Calculated properties

r2SCAN+rVV10 run on Cs2Y2UTe6 in #12 finished: hull distance = 25 meV/atom, cohesive energy (E_coh) = 4.32 eV/atom, ρ_calc = 5.23 g/cm³, formation energy with SOC = -1.475 eV/atom
r2SCAN+U run on RaCuP2O7 in P-1 finished: hull distance = 0.0 meV/atom, ρ_calc = 5.17 g/cm³, formation energy with SOC = -2.518 eV/atom